Simulation summary

La2AsBi [R-3m] by DFT (r2SCAN) -> cell parameter a 4.529 Å, c 22.41 Å, crystallographic density D_x 7.029 g/cm³, nearest-neighbor distance averaged over all atoms 3.175 Å, shortest interatomic distance d_min 3.134 Å